Simulation summary

## Mn$_2$TiO$_6$ (P4$_2$/mnm, No. 136)
r²SCAN, quasi-harmonic to first order, at constant pressure, with the electrons' part, if any results
heat capacity at constant pressure at 300 K (r2SCAN): 162.0 J/(mol K)

## CoPt$_3$ (Pmmm, No. 47)
r2SCAN meta-GGA results
energy above the convex hull: 54 meV per atom
cohesive energy E$_c$: 5.52 eV atom⁻¹
DOS at the Fermi level: 0.87 per eV per atom
band value of the electronic specific heat coefficient: 8.16 mJ/(mol K²)
density: 18.52 g/cm3
heat of formation with spin-orbit effects included: -0.070 eV atom⁻¹

## Rh$_8$GeSb$_2$ (Immm, No. 71)
r2SCAN meta-GGA results
energy above the convex hull: 67 meV per atom
cohesive energy E$_c$: 5.04 eV atom⁻¹
DOS at the Fermi level: 0.35 per eV per atom
band value of the electronic specific heat coefficient: 9.1 mJ/(mol K²)
density: 11.05 g/cm3
heat of formation with spin-orbit effects included: -0.260 eV atom⁻¹

## PdTiS2 (C2/m)
PET-OMat, harmonic, on a structure that the potential relaxed and DFT didn't results
edge ratio ν$_{high}$/ν$_{low}$ of the lowest-lying vibrational band gap predicted by an ML potential (1 for a gapless spectrum): 1.06
ZPE (MLIP): 36.3 meV per atom
S$_{vib}$ (298 K, MLIP): 124.4 J/(mol K)

## Sc$_3$Ag$_2$ (I4/mmm, No. 139)
r2SCAN meta-GGA results
energy above the convex hull: 19 meV per atom
cohesive energy E$_c$: 3.77 eV atom⁻¹
DOS at the Fermi level: 0.72 per eV per atom
band value of the electronic specific heat coefficient: 8.45 mJ/(mol K²)
density: 5.55 g/cm3

## LaScC2 (C2/m)
PET-MAD, harmonic, at constant volume, on a structure that the potential relaxed and DFT didn't results
harmonic heat capacity at 298 K by a learned potential: 83.6 J/(mol K)

## Ti5MoSn2 (I4/mmm)
r2SCAN meta-GGA results
energy above the convex hull: 68 meV per atom
cohesive energy E$_c$: 4.74 eV atom⁻¹
DOS at the Fermi level: 0.79 per eV per atom
band value of the electronic specific heat coefficient: 14.96 mJ/(mol K²)
density: 6.75 g/cm3
heat of formation with spin-orbit effects included: -0.290 eV atom⁻¹

## NbCrN (P4/nmm), -0.8% biaxial strain in the (100) plane
PBEsol+DMFT results
Sommerfeld coefficient γ: 3.096 mJ/(mol K²)